V2Ni9Ga (P4/mmm)
functional: DFT (r2SCAN)
quadrupole coupling size (Ga): 2.05 MHz
highest NQR line (Ga): 1.03 MHz

CaMg2AgIn4 (R-3m)
functional: DFT (r2SCAN)
quadrupole coupling size (Mg): 4.57 MHz
highest NQR line (Mg): 1.37 MHz

CaIn2Ge2 (P-3m1)
functional: DFT (r2SCAN)
quadrupole coupling size (In): 88.5 MHz
highest NQR line (In): 14.8 MHz
field gradient Vzz (Ge): 0.57 ×10²¹ V/m²
field gradient's asymmetry (Ge): 0.00
quadrupole coupling size (Ge): 2.72 MHz
highest NQR line (Ge): 0.454 MHz

BaSrPd2In4 (Amm2)
functional: DFT (r2SCAN)
quadrupole coupling size (Sr): 43.5 MHz
highest NQR line (Sr): 6.88 MHz

CsLiGd2O4 (Cmcm)
functional: DFT (r2SCAN)
quadrupole coupling size (Li): 0.195 MHz
highest NQR line (Li): 0.099 MHz
field gradient Vzz (Gd): 8.22 ×10²¹ V/m²
field gradient's asymmetry (Gd): 0.50
quadrupole coupling size (Gd): 253 MHz
highest NQR line (Gd): 131 MHz